{"formula": "Al4Pd2SrBa", "sg": "Amm2", "xc": "r2SCAN meta-GGA", "electron-phonon interaction constant lambda": 0.366, "mean free path le of conduction electrons at room temperature [nm]": 8.120}
{"formula": "Ag3Ru3Mo2", "sg": "Amm2", "xc": "r2SCAN meta-GGA", "electron-phonon interaction constant lambda": 0.611, "mean free path le of conduction electrons at room temperature [nm]": 2.503}